Computed values

At the r2SCAN meta-GGA level, Hf3PdCu2Al3 in P-62m shows a σ$_{abs}$/V for a small spherical nanoparticle in water at λ = 400–700 nm of 14 μm²/μm³ and a σ$_{abs}$/V for a small spherical nanoparticle in water at λ = 700–1350 nm of 5.3 μm²/μm³.

According to r2SCAN+rVV10, KLaSiC$_{4}$N$_{8}$ in P2$_{1}$2$_{1}$2, orthorhombic has a net magnetization of 0.00 μB per atom.

According to r2SCAN+rVV10, ScN$_{3}$O$_{9}$ in P2$_{1}$/c, monoclinic has an energy above the ground-state hull of 0.0 meV/atom, a cohesive energy per atom of 4.41 eV/atom and a density of 2.66 g/cm3. Experiment gives ScN3O9 (phase not stated) a density of 2.448 g/cm³.

According to r2SCAN meta-GGA, CuLa$_{3}$GeS$_{7}$ in P6$_{3}$, hexagonal has a Fröhlich polaron constant α of conduction electrons of 1.68, an electron polaron binding energy of 53 meV, an electron polaron mass of 1.2 m₀, a hole polaron coupling constant (Froehlich alpha) of 2.31, a hole polaron binding energy of 72 meV and an averaged LO-phonon energy E$_{LO}$ of 31 meV.